formula	space group	theory	ħω_p (minimum over directions) [eV]	maximum plasma frequency over all directions [eV]	intraband plasma frequency for a-axis polarisation [eV]	unscreened plasma frequency along b [eV]	ħω_p,c [eV]	RMS Fermi velocity vF,rms [10⁵ m/s]
orthorhombic ScGe	Cmcm	DFT-r2SCAN	2.29	5.79	2.29	3.07	5.79	5.00